Simulation summary

Compound	Space group	System	lab value	Method	Result
Zn$_2$Pd$_5$As	No. 55	-	-	r²SCAN	absorption cross section per unit volume of a small sphere in water from 400 to 700 nm 19 μm²/μm³; absorption cross section per unit volume of a small sphere in water from 700 to 1350 nm 4.7 μm²/μm³
ZnMg$_3$S$_4$	No. 166	-	-	r²SCAN	formation energy -1.4 eV per atom
MgGe$_2$O$_5$	No. 2	-	-	r²SCAN+rVV10	B$_0$ 164 GPa
CuPd$_5$Ti$_6$	No. 71	-	-	r²SCAN	DOS at the Fermi level 0.80 per eV per atom
Ni$_2$Sc$_3$Ge$_3$	No. 63	-	-	r²SCAN	real part of the dielectric function at 633 nm 5.0; imaginary part of the dielectric function at 633 nm 18
SnCs$_3$PS$_7$	No. 2	-	-	r²SCAN+rVV10	average net Bader charge per Cs atom 0.83 e; average net Bader charge per Sn atom 1.55 e; average net Bader charge per P atom 1.69 e; average net Bader charge per S atom -0.82 e
Pd15Zn4Bi	P4/mmm	-	-	r²SCAN	product of resistivity and electron mean free path along the least favourable axis 15.9 ×10⁻¹⁶ Ω m²
NbNi2	Immm	+3.6% biaxial strain in the (001) plane, other dimensions held	-	LDA (VWN)	computed energy gap 0.0 eV
AlPd$_6$Ta	No. 123	-	-	r²SCAN	formation energy -0.6 eV per atom
Ca2MnI6	P-31m	at 1 GPa	-	r²SCAN+rVV10	computed energy gap 2.7 eV
Sc4MoSi3	I4/mcm	-	-	r²SCAN	B$_0$ 116 GPa
SrBaO$_2$	No. 166	-	-	r²SCAN+rVV10	net magnetic moment μ 0.0 Bohr magnetons per atom
SnCaRa	No. 62	-	-	HSE06	computed minimum direct band gap 0.72 eV; computed E$_{gap}$ with SO coupling 0.58 eV; computed smallest same-k valence-to-conduction gap with SOC 0.61 eV
SrP$_2$O$_6$ (strontium metaphosphate)	No. 4	-	SrP2O6 (amorphous): optical gap = 6.8 eV (VUV transmission edge)	HSE06	computed energy gap 7.7 eV
AlAg$_2$BaS$_4$	No. 23	-	-	r²SCAN	average atomic basin volume of silver from Bader analysis 20.6 Å³; average atomic basin volume of barium from Bader analysis 25.3 Å³; average atomic basin volume of aluminum from Bader analysis 5.1 Å³; average atomic basin volume of sulfur from Bader analysis 27.9 Å³
Cd$_2$Sn$_2$SeTe$_3$	No. 12	-	-	PET-MAD-S 1.6 (machine-learned potential)	B$_0$ 45 GPa